r2SCAN+rVV10 with HSE06 band edges predicts that the monoclinic Al₂O₃(100)/tetragonal BaTiO₃(110) interface, coincidence cell 2 has a valence band discontinuity ΔE_v (positive if higher in Al₂O₃) of 0.503 eV and a conduction band discontinuity ΔE_c (positive if higher in Al₂O₃) of 3.86 eV.
r2SCAN+rVV10 with HSE06 band edges gives the MgGeAs₂(001)/Ba₄Sb₂O(001) interface a valence band discontinuity ΔE_v (positive if higher in MgGeAs₂) of -0.42 eV and a conduction band discontinuity ΔE_c (positive if higher in MgGeAs₂) of 0.14 eV.